DFT results

Q: What does vdW-DF2 give for caesium (space group Im$\bar{3}$m, No. 229)?
A: The volume of the unit cell (2 atoms) is 170.2 Å³ and the volume per atom is 85.12 Å³.

Task: estimate the PBE result for HoCrB$_{4}$ (space group Pbam, No. 55).
Answer: volume of the unit cell (24 atoms) 232.3 Å³

Q: What does SevenNet-0 (machine-learned potential) give for CuHg$_{2}$GaSe$_{4}$ (space group I$\bar{4}$, No. 82)?
A: The volume of the unit cell is 422.6 Å³ and the number of atoms in the cell is 16.

Task: estimate the r2SCAN result for zinc-blende beryllium monoxide.
Answer: volume of the unit cell (Z = 4) 54.70 Å³

Q: What does LDA give for AgBi3S6 (space group P-1)?
A: The volume of the unit cell is 234.6 Å³ and the number of atoms in the cell is 10.

Q: What does PBE give for CaOsO$_{2}$Se (space group P4/mmm, No. 123)?
A: The volume of the unit cell is 84.31 Å³ and the number of formula units Z is 1.

Task: estimate the BEEF-vdW result for LaLu2Cu (space group P4mm).
Answer: volume of the unit cell 108.5 Å³, number of atoms in the cell 4 and volume per atom 27.12 Å³

Task: estimate the r2SCAN result for LaNiAl$_{4}$Ge$_{2}$ (space group R$\bar{3}$m, No. 166).
Answer: volume of the unit cell (hexagonal axes) 467.8 Å³ and number of atoms in the cell 24

Q: What does HSE06 give for V$_{4}$WCr (space group P4/mmm, No. 123)?
A: The volume of the unit cell (Z = 1) is 78.94 Å³.

Q: What does PBEsol give for wurtzite boron monophosphide?
A: The volume of the unit cell is 46.20 Å³, the number of atoms in the cell is 4 and the volume per atom is 11.55 Å³.

Task: estimate the LDA result for zinc-blende gallium monoarsenide.
Answer: volume of the unit cell 178.6 Å³, number of atoms in the cell 8 and volume per atom 22.33 Å³

Task: estimate the r2SCAN+U result for manganese(II) molybdate (space group I4$_{1}$/a, No. 88).
Answer: volume of the unit cell 275.3 Å³ and number of formula units Z 4

Task: estimate the PBEsol result for Nb$_{3}$TaO$_{8}$ (space group C222, No. 21).
Answer: volume of the unit cell 281.2 Å³, number of formula units Z 2 and volume per atom 11.72 Å³

Q: What does r2SCAN give for Ta$_{2}$Al$_{4}$C$_{5}$ (space group R$\bar{3}$m, No. 166)?
A: The volume of the unit cell (hexagonal axes) is 369.9 Å³ and the number of formula units Z is 3.

Task: estimate the PET-OMat-S (machine-learned potential) result for PdAuAgCu (space group I$\bar{4}$m2, No. 119).
Answer: volume of the unit cell 125.7 Å³, number of atoms in the cell 8 and volume per atom 15.71 Å³

Task: estimate the PBEsol result for UNi$_{4}$Sn (space group F$\bar{4}$3m, No. 216).
Answer: volume of the unit cell 333.6 Å³, number of atoms in the cell 24 and volume per atom 13.90 Å³

Q: What does r2SCAN+U give for Mn(HSO4)2 (space group P21/c)?
A: The volume of the unit cell (26 atoms) is 314.9 Å³.

Q: What does LDA give for MgCd3Te4 (space group P-43m)?
A: The volume of the unit cell is 264.5 Å³ and the number of atoms in the cell is 8.

Q: What does PET-OMat-S (machine-learned potential) give for orthorhombic iron ditelluride?
A: The volume of the unit cell (6 atoms) is 127.6 Å³.

Task: estimate the EAM (force field) result for CuPdCo$_{8}$Ni (space group Cm, No. 8).
Answer: volume of the unit cell 254.9 Å³ and number of formula units Z 2

Task: estimate the r2SCAN result for Al2AsTe (space group P63/mmc).
Answer: volume of the unit cell 445.1 Å³ and number of formula units Z 4

Q: What does r2SCAN give for Zn$_{2}$NiSi (space group P6$_{3}$/mmc, No. 194)?
A: The volume of the unit cell (8 atoms) is 104.9 Å³.

Task: estimate the PBEsol+D3 result for RbNaMgSe$_{2}$ (space group I$\bar{4}$m2, No. 119).
Answer: volume of the unit cell 282.2 Å³ and number of formula units Z 2

Q: What does PET-OMat-S (machine-learned potential) give for Nb$_{3}$CrAl$_{2}$B$_{2}$ (space group P3m1, No. 156)?
A: The volume of the unit cell (8 atoms) is 116.1 Å³.